Compound  Space group  Functional  Result
CrPSe₃S  C2/m, No. 12  r2SCAN+rVV10  unit cell volume 538.8 Å³; number of atoms in the cell 24
Al4NP3  Amm2  GFN1-xTB (tight binding)  unit cell volume 309.7 Å³; number of formula units Z 2
CaSn₂S₃  I4/mmm, No. 139  optB88-vdW  unit cell volume (12 atoms) 300.5 Å³
NiAs-type BaO  P63/mmc  WC  unit cell volume 79.86 Å³; number of atoms in the cell 4
lithium monoarsenide (LiAs)  P2₁/c, No. 14  r2SCAN  unit cell volume 289.4 Å³; number of atoms in the cell 16
Ge₂SiAs  R3̄, No. 148  r2SCAN+D4  unit cell volume (hexagonal axes) 1617 Å³; number of formula units Z 18
Sc2Ir  I4/mcm  PBEsol  unit cell volume (12 atoms) 234.9 Å³
PdGa  Pm3̄m, No. 221  r2SCAN+rVV10  unit cell volume (2 atoms) 28.77 Å³; volume per atom 14.38 Å³
Lu₂Nb₂O₇  Fd3̄m, No. 227  r2SCAN  unit cell volume 1054 Å³; number of atoms in the cell 88; volume per atom 11.98 Å³
Br4I3Cl  Imm2  rev-vdW-DF2  unit cell volume 545.0 Å³; number of formula units Z 2; volume per atom 34.06 Å³
Ti2W  P-3m1  r2SCAN  unit cell volume (3 atoms) 48.87 Å³; volume per atom 16.29 Å³
LiAg₃Pb₄Te₄F₄  I4̄2m, No. 121  r2SCAN  unit cell volume 719.8 Å³; number of atoms in the cell 32
KAg₂PSe₄  I4̄2m, No. 121  PBEsol  unit cell volume 403.6 Å³; number of formula units Z 2
Ir₂InPb  P4/mmm, No. 123  PBEsol  unit cell volume 70.61 Å³; number of formula units Z 1; volume per atom 17.65 Å³
α-sodium cobalt oxide  -  PET-MAD-S 1.6 (machine-learned potential)  unit cell volume (hexagonal axes, Z = 3) 111.4 Å³
body-centered cubic columbium  -  BEEF-vdW  unit cell volume (2 atoms) 36.46 Å³